A S_Si center in hexagonal AgLa3SiS7 (P63) was studied in r²SCAN with HSE06 band edges, where its ZPL position for hole capture by a center of charge -1 equals 1.67 eV, its relaxation energy for hole capture in charge state -1 equals 0.81 eV, its avg. phonon energy (h⁺ capture at q = -1) equals 13 meV, its S (Huang–Rhys, lower bound) for h⁺ capture at q = -1 equals 60.9, its crossing-point barrier for nonradiative multiphonon hole capture by the center in charge state -1 equals 0.22 eV and its emission peak energy for radiative hole capture in charge state -1 equals 0.85 eV.